compound	space group	case	method	⟨dNN⟩ [angstrom]	separation of the film's two opposite outermost atomic planes [angstrom]	smallest interatomic separation [angstrom]
CoPt2Cu	R-3m	(10-10) surface, 7.8 Å film	r2SCAN	2.552	7.114	2.455
Mg2Cd3S3Se2	R3m	(11-20) surface, 6.2 Å film	HSE06	2.478	4.749	2.362